Computed values

We ran r2SCAN+rVV10 on Ge8SiC7 (P3m1) (+1.6% biaxial strain in the (0001) plane, other dimensions held) and found that its mean distance to the nearest neighbour is 1.897 Å, its shortest distance from C to its first shell of neighbours is 1.569 Å and its longest distance from C to its first shell of neighbours is 1.975 Å.

We ran r2SCAN on double perovskite Ca2MgTeO6 (at 600 K) and found that its median free path (heat carriers) is 16 nm, its median speed (heat carriers) is 3.8 km/s and its median lifetime (heat carriers) is 3.8 ps.

When AgZn2InS4 (I-42m, no. 121) is calculated with r2SCAN, the bulk over shear modulus is 2.94, the longitudinal sound speed is 4.69 km/s, the transverse sound speed is 2.27 km/s, the mean sound speed is 2.55 km/s, the Debye temperature is 271 K and the minimum lattice thermal conductivity is 0.66 W/(m K).

When Ti2W (C2/m, no. 12) is calculated with r2SCAN, the formation energy is 0.04 eV per atom.